Calculated properties

r2SCAN predicts that NaBaZnSb (space group F-43m) has a unit cell volume of 505.5 Å³ and a number of formula units Z of 4. r²SCAN+U+rVV10 gives NaCuCl3 (space group P-1) a unit cell volume of 223.3 Å³ and a number of formula units Z of 2. revTPSS gives orthorhombic Fe5B2 (space group Cmmm) a unit cell volume of 130.2 Å³, a number of formula units Z of 2 and a volume per atom of 9.300 Å³. r2SCAN predicts that zinc-blende gallium antimonide (space group F-43m) has a conventional cell volume of 230.3 Å³ and a number of formula units Z of 4. LDA predicts that LuZn2In (space group Fm-3m) has a unit cell volume of 287.0 Å³ and a number of atoms in the cell of 16. r2SCAN predicts that orthorhombic ZnBa2P2 (space group Ibam) has a unit-cell volume (Z = 4) of 573.8 Å³. r2SCAN predicts that orthorhombic Zr7N8 (space group Cmcm) has a unit cell volume of 730.8 Å³ and a number of formula units Z of 4. PBE gives CaFeSi2O6 (space group C2/c) a unit-cell volume of 459.2 Å³ and a number of formula units Z of 4. HSE06 predicts that ZnBe2N2 (space group P-4m2) has a unit cell volume (5 atoms) of 41.90 Å³ and a volume per atom of 8.380 Å³. r²SCAN+SOC predicts that rhombohedral Al2AgBa (space group R-3m) has a unit cell volume (hexagonal axes, Z = 3) of 324.5 Å³. r2SCAN gives pyrite-type osmium dioxide a unit-cell volume (Z = 4) of 116.2 Å³. MACE-MPA-0 (machine-learned potential) predicts that trigonal AlB7P6As2 (space group P3m1) has a cell volume V of 209.0 Å³ and a number of formula units Z of 1.